DFT results

Gd3NbO7 [C2221] (at 300 K) was studied in r2SCAN, where its cubic forces at classical thermal displacements percent of harmonic equals 14, its four phonon percent of heat carrying phonons scattering equals 25 and its tunnelling percent of conductivity equals 28.